Calculated properties

DFT (r2SCAN) predicts that the complex formed by boron at the carbon position and phosphorus at the silicon position in 4H-SiC has an E(d = 3.15 Å) − E(nearest pair) for q = 0 (lowest found) of 0.83 eV, an E(d = 3.61 Å) − E(nearest pair) for q = 0 (lowest found) of 0.84 eV and an E(d = 4.4 Å) − E(nearest pair) for q = 0 (lowest found) of 0.84 eV. r2SCAN+U gives Ba3NiO5 (space group I4/mcm) an average volume per atom of 17.0 Å3/atom. r2SCAN with HSE06 band edges gives a vacant selenium site in Cu2HfSe3 (space group C2/m, monoclinic) (site 4i at 0.42 0 0.65) a (+2/0) level relative to the valence band maximum of 0.52 eV and a (+2/0) level's depth below the conduction band minimum of 0.76 eV. hybrid DFT (HSE06) gives the complex formed by gallium at the zirconium position and lanthanum at the zirconium position in monoclinic ZrO2 (space group P21/c, monoclinic) (remark: the host may rearrange around Ga_Zr–La_Zr(0)) a metastable (0/-1) level relative to the valence band maximum of 1.78 eV and a metastable (0/-1) level's depth below the conduction band minimum of 3.43 eV. DFT (r2SCAN) predicts that HfAs2(100) (space group Pnma, orthorhombic) (As termination above As and Hf) has a surface energy per unit area of 1.30 J/m². DFT-PBEsol gives NiTeO4(110) (space group Imma, orthorhombic) (4.3 Å film) (remark: not the ground state) a magnetic moment per atom of 0.33 μ_B/atom. DFT (r2SCAN) gives Ca4TeSeF4 (space group Cmmm, orthorhombic) (+3% biaxial strain in the (001) plane, other dimensions held) a lowest optical-branch frequency at the BZ center (negative for an imaginary mode) of 45.52 cm⁻¹. DFT (r2SCAN) gives La2Pt4BiSb3 (space group P-4m2, tetragonal) a Bi quadrupolar coupling constant C_Q (absolute value) of 340 MHz and a Bi NQR frequency ν_NQR (highest line) of 56.7 MHz. DFT-PBEsol predicts that Cu2Ag7 (space group P-31m, trigonal) (at 3 GPa) has an average volume per atom of 15.2 Å3/atom. DFT (r2SCAN) gives NiGeSe (space group Pca21) an average volume per atom of 16.2 Å3/atom. DFT (r2SCAN) predicts that LaIn2 (space group P6/mmm, hexagonal) has a per-atom electron population of the occupied In(5p) states of 2.0 and a centre of gravity of the occupied In 5p states with respect to the Fermi energy of -2.44 eV. r2SCAN's bands fitted to HSE06's (with spin-orbit coupling) gives Bi2CdO2Se2 (space group P-4m2, tetragonal) (temperature: 900, bands: hse06, carriers: electrons, doping: 19) a HSE06+SOC band gap of the bands used of 1.41 eV. DFT (r2SCAN) gives Ti32Ga4Ge8As4O (space group Amm2) (no spin) an average volume per atom of 15.5 Å3/atom. r2SCAN+SOC predicts that Ca3Ga2P4 (space group C2/c, monoclinic) has an intrinsic thermopower at 900 K of 347 μV/K. DFT (r2SCAN) gives rock-salt MnS an averaged Mn self-IFC of 62 N/m and an averaged S self-IFC of 96 N/m. HSE06+SOC predicts that electrons as charge carriers in CaZn(AsO4)F (space group C2/c, monoclinic) has a thermoelectric power at 600 K and a carrier density of 1e+18 cm⁻³ of -472 μV/K, a thermoelectric power at 600 K and a carrier density of 1e+19 cm⁻³ of -277 μV/K and a thermoelectric power at 600 K and a carrier density of 1e+20 cm⁻³ of -108 μV/K. DFT (r2SCAN) gives FeCu5 (space group C2/m, monoclinic) a shortest Cu–Cu distance of 2.51 Å and a shortest Fe–Fe distance of 2.51 Å. DFT (r2SCAN) predicts that BiIn2RuO8 (space group Cmmm, orthorhombic) has a nearest-neighbour Ru–O distance of 1.88 Å, a nearest-neighbour Bi–O distance of 2.07 Å and a nearest-neighbour In–O distance of 2.11 Å. vdW-DF-C09 gives LuIBr (space group P21/m, monoclinic) an average volume per atom of 29.8 Å3/atom. DFT (r2SCAN) gives LaPt2B2C (space group I4/mmm) an interband part of Im ε(ω) at a photon energy of 0.5 eV of 15, an interband part of Im ε(ω) at a photon energy of 0.75 eV of 10, an interband part of Im ε(ω) at a photon energy of 1 eV of 12, an interband part of Im ε(ω) at a photon energy of 1.25 eV of 13, an interband part of Im ε(ω) at a photon energy of 1.5 eV of 14 and an interband part of Im ε(ω) at a photon energy of 2 eV of 13. DFT (r2SCAN) gives YbNi5 (space group P6/mmm, hexagonal) a magnetic moment at the Yb site of 0.40 μ_B. DFT (r2SCAN) gives V3Zn (space group Cmmm, orthorhombic) an average volume per atom of 13.4 Å3/atom. a dielectric-dependent hybrid+SOC predicts that the junction between LaScO3 and BaxSr1−xTiO3 (x = 0.5) on Ba0.5Sr0.5TiO3(001) (remark: this method failed a lab check: barrier for electrons) has a conduction band lineup (Ba0.5Sr0.5TiO3 measured from LaScO3) of -2.706 eV. hybrid DFT (HSE06) predicts that Ga4BAs5 (space group I-4m2, tetragonal) (+2% uniaxial strain along [100], other dimensions held) has a lowest optical-branch frequency at the BZ center (negative for an imaginary mode) of 65.73 cm⁻¹.